Crystal & Symmetry & Theory & Rms displacement along one axis at 0 K (Na) [Å] & Rms displacement along one axis at 0 K (Mg) [Å] & Rms displacement along one axis at 0 K (Ge) [Å] & Rms displacement along one axis at 0 K (Se) [Å] \\
\hline
MgNa4Ge2Se6 & C2, #5 & r2SCAN & 0.077 & 0.066 & 0.042 & 0.047 \\